Within r2SCAN, averaged at 300 K, ZrSnO3 (R-3) is found to have a mean hole mass of 0.62 mₑ. Cs4NiO2Br3 (P21/m) was studied in r2SCAN+U, where its theoretical band gap equals 1.98 eV.